Within PET-MAD-S 1.6+D3(BJ) (machine-learned potential), a nanosheet of Bi2SeTe2 (space group No. 160) (thickness of 2 layers) is found to have a cleavage energy Ecl of 0.36 J/m^2. A nanosheet of BiSbSeTe2 (space group No. 160) (thickness of 2 layers) was studied in PBE+D3(BJ), where its cleavage energy Ecl equals 0.45 J/m^2.